Calculated properties

* InGaZnO<sub>4</sub> (P2/m, No. 10), V<sub>Zn</sub>-W<sub>In</sub> pair, atomically ordered alloy: r2SCAN binding energy (positive if they attract) (W_In(+2) + v_Zn(-2) → W_In–v_Zn(0)) 1.66 eV
* rutile SnO<sub>2</sub> (P4<sub>2</sub>/mnm, No. 136), V<sub>Sn</sub>-F<sub>O</sub> pair: PBE0 (remark: F_O–v_Sn can rearrange into a lower defect; v_Sn can rearrange into a lower defect) binding energy (positive if they attract) (F_O(+1) + v_Sn(-3) → F_O–v_Sn(-2)) 2.49 eV